Computed values

Formula; Symmetry; experiment; Functional; Weiss temperature θW [K]
C10H10MnN8O6; P-1; -; r2SCAN+rVV10; -0.31
CoCs2F6Tl; Immm; -; r2SCAN+U; -45
Cl2FGd; C2/c; -; r²SCAN; -0.15
LaNiO6RuSr; Pc; -; r2SCAN+U; -30
Cs2KMnCl6; I4/mmm; -; r2SCAN+U+rVV10; 5.4
Ga2V2O7; C2/c; -; r2SCAN+U; 298
bixbyite Gd2O3; -; Curie-Weiss temperature = -17 K; r²SCAN; -29
AlGaMnSe4; I-4; -; r2SCAN+rVV10; -30